* trigonal AlRu$_{2}$MoN$_{4}$ (P3m1, No. 156): r²SCAN V/N 10.4 Å3/atom